1. Bi5SbAs3Se3 [Cm]: MACE-MPA-0 (machine-learned potential) (remark: doubtful: it relaxed to a cell whose proportions differ from the given one's by over 8%) unit cell volume 689.6 Å³, number of formula units Z 2